Simulation summary

Calculations on rock salt gallium arsenide with GFN1-xTB (tight binding) yield a conventional cell volume of 157.2 Å³, a number of atoms in the cell of 8 and a volume per atom of 19.66 Å³. With PET-OMat-S+D3(BJ) (machine-learned potential), we obtain for BaSrPH in P6_3mc a conventional cell volume (8 atoms) of 224.2 Å³. Calculations on MgAg2GeSe4 in I-4 with DFT (r2SCAN) yield a conventional cell volume (Z = 2) of 413.4 Å³ and a volume per atom of 25.84 Å³. Calculations on RuV2O6 in P2_1/c with r2SCAN+U yield a conventional cell volume of 181.4 Å³ and a number of formula units Z of 2. With N12, we obtain for In8P3Sb5 in Cm a conventional cell volume of 986.7 Å³ and a number of formula units Z of 2. Calculations on HfPt8 in I4/mmm with DFT (PBEsol) yield a conventional cell volume of 276.1 Å³ and a number of atoms in the cell of 18. Calculations on Ga7N2P2As3 in R3m with hybrid DFT (HSE06) yield a conventional cell volume (hexagonal axes) of 787.8 Å³ and a number of formula units Z of 3. Calculations on Y4Ni2InSi4 in C2/m with DFT (r2SCAN) yield a conventional cell volume (22 atoms) of 418.9 Å³.